r²SCAN run on SrHfF6 in Cmme, No. 67 finished: mass density = 5.79 g/cm^3
r²SCAN+rVV10 run on amorphous Sb21Se69S10 finished: ρ = 4.621 g/cm^3, average bond length d_avg = 2.509 Å, energy of formation ΔE_f = -0.037 eV atom⁻¹